Computed values

## Sc2Ru3Co [R-3m], +2% uniaxial strain along [0001]
PBEsol+SOC results
density of states within about 0.2 eV of the Fermi level: 0.926 states/eV per atom
largest spin moment on one atom: 0.448 μB
largest orbital moment on one atom, in size: 0.053 μB

## Sc$_2$InO [R-3m, #166]
LDA results
density of states within about 0.2 eV of the Fermi level: 0.312 states/eV per atom
mean Fermi velocity: 5.140 10⁵ m/s